DFT results

With DFT-PBE, we obtain for zinc-blende SiGe (F-43m) a cell volume (8 atoms) of 176.5 Å³.

With r2SCAN+rVV10, we obtain for Pd1 Te4 (Pmna, No. 53) a cell volume (10 atoms) of 281.1 Å³.

With DFT (r2SCAN), we obtain for SrRh2Si2 (I4/mmm) a cell volume (10 atoms) of 179.7 Å³.

Calculations on O1 Zn1 (I4/m, No. 87) with DFT (r2SCAN) yield a cell volume of 225.8 Å³, a number of formula units Z of 8 and a volume per atom of 14.12 Å³.

With DFT-PBEsol, we obtain for GaScBi2 (Ama2) a cell volume of 892.8 Å³ and a number of atoms in the cell of 32.

Calculations on alpha-NaFeO2-type KBiS$_{2}$ with DFT-PBE yield a cell volume (hexagonal axes, 12 atoms) of 334.6 Å³.

Calculations on Au1 In1 Li1 Sn1 (F-43m, No. 216) with r2SCAN+SOC yield a cell volume of 324.8 Å³ and a number of atoms in the cell of 16.

Calculations on I6 Ru1 Zr1 (P31m, No. 157) with r2SCAN+rVV10 yield a cell volume (Z = 1) of 287.8 Å³.

With DFT (r2SCAN), we obtain for O6 Rb1 Ta1 U1 (Imma, No. 74) a cell volume of 625.3 Å³, a number of formula units Z of 4 and a volume per atom of 17.37 Å³.

Calculations on Co5 Si3 Zr1 (P6$_{3}$/m, No. 176) with DFT (r2SCAN) yield a cell volume (54 atoms) of 648.5 Å³ and a volume per atom of 12.01 Å³.

With DFT (r2SCAN), we obtain for Al3 Lu1 Se6 (P-31c, No. 163) a cell volume (20 atoms) of 701.4 Å³.

Calculations on Ag5 Ba4 Sr1 (P4/mmm, No. 123) with DFT (r2SCAN) yield a cell volume of 330.9 Å³, a number of atoms in the cell of 10 and a volume per atom of 33.09 Å³.

With DFT (r2SCAN), we obtain for Ca47 Fe1 O16 Sn16 (Cm, No. 8) a cell volume (Z = 2) of 3562 Å³ and a volume per atom of 22.26 Å³.

With DFT (r2SCAN), we obtain for MoZn7Ge8As12P4 (P1) a cell volume of 702.7 Å³ and a number of formula units Z of 1.

With DFT (r2SCAN), we obtain for B1 Cu1 F5 (P2$_{1}$, No. 4) a cell volume (Z = 2) of 194.5 Å³.

With hybrid DFT (HSE06), we obtain for Bi5 Eu2 In1 (I4/mmm, No. 139) (remark: not the ground state) a cell volume (Z = 2) of 491.3 Å³.

Calculations on Ag1 Ba1 Bi1 S3 (P2$_{1}$/m, No. 11) with DFT-PBEsol yield a cell volume (Z = 2) of 304.2 Å³ and a volume per atom of 25.35 Å³.

Calculations on Ge5 Sn1 (I-4m2, No. 119) with PET-OMat-S (machine-learned potential) yield a cell volume (12 atoms) of 311.9 Å³.

With DFT-PBEsol, we obtain for TaNbCo4 (R-3m) a cell volume (hexagonal axes) of 438.4 Å³, a number of formula units Z of 6 and a volume per atom of 12.18 Å³.

Calculations on Al1 O6 Si1 Ta1 (P4$_{2}$nm, No. 102) with DFT-PBEsol yield a cell volume of 170.4 Å³ and a number of atoms in the cell of 18.

With DFT (r2SCAN), we obtain for Nb2 Pt6 Ru1 (C2/m, No. 12) a cell volume (Z = 2) of 278.5 Å³.

Calculations on Br6 Li1 Sr1 U1 (P-31c, No. 163) with r2SCAN+U yield a cell volume of 606.1 Å³ and a number of formula units Z of 2.

With MACE-MPA-0+D3(BJ) (machine-learned potential), we obtain for Ba1 O2 S1 Ti1 (Pmm2, No. 25) a cell volume of 87.69 Å³, a number of atoms in the cell of 5 and a volume per atom of 17.54 Å³.

Calculations on SnHg4Se4Te (R3m) with rVV10 (remark: doubtful: two programs disagree under rVV10) yield a cell volume (hexagonal axes) of 794.4 Å³ and a number of formula units Z of 3.